Calculated properties

When BeCoMn₂ (space group P4₂/mnm) is calculated with r²SCAN, the density is 6.50 g/cm^3, the energy above the convex hull of competing phases is 136 meV/atom, the E_coh per atom is 3.86 eV/atom and the D(EF) is 0.35 per eV per atom.
We ran r²SCAN on AuSc₅ (space group C2/m) and found that its density is 5.078 g/cm^3, its average nearest-neighbor distance is 2.925 Å, its unit-cell parameter a is 11.23 Å, its lattice parameter b is 3.464 Å, its cell parameter along the c axis is 7.655 Å and its lattice parameter β (conventional cell) is 112.1 degrees.
We ran r²SCAN on F₆PdSc (space group P1̄) and found that its density is 4.062 g/cm^3, its average nearest-neighbor distance is 1.964 Å, its unit-cell parameter a is 5.109 Å, its cell parameter along the c axis is 5.512 Å and its mean distance d_avg of the 6 nearest atoms from the Pd site is 2.023 Å.
When RbHf3TiN5 (space group R3m) is calculated with r²SCAN, the density is 9.57 g/cm^3, the energy above the convex hull of competing phases is 49 meV/atom, the E_coh per atom is 6.50 eV/atom and the D(EF) is 0.16 per eV per atom.
We ran r²SCAN+rVV10 on amorphous Sb33Ge31Se36 (remark: a learned potential made the glass) and found that its density is 5.306 g/cm^3, its Young's modulus E is 32.234 GPa, its mean coordination number ⟨r⟩ is 2.973, its mean bond length ⟨d⟩ is 2.614 Å and its formation energy per atom is -0.039 eV/atom.
When 2H-MoSe₂ is calculated with r²SCAN+rVV10, the density is 6.72 g/cm^3, the energy above the convex hull of competing phases is 6 meV/atom and the E_coh per atom is 4.55 eV/atom. Measurements on it find a density of 6.9 g/cm³ and a cohesive energy of 4.55 eV per atom (heats of formation).
We ran r²SCAN on Cu₃Sb (space group Pm3̄m) and found that its density is 8.975 g/cm^3, its average nearest-neighbor distance is 2.734 Å, its unit-cell parameter a is 3.866 Å and its mean distance d_avg of the 12 nearest atoms from the Cu site is 2.734 Å.
When ZrCu metallic glass (atomic ratio Zr:Cu = 75:25) is calculated with r²SCAN (remark: a learned potential made the glass), the density is 6.874 g/cm^3, the mean coordination number ⟨r⟩ is 12.237, the mean bond length ⟨d⟩ is 3.064 Å and the formation energy per atom is 0.028 eV/atom.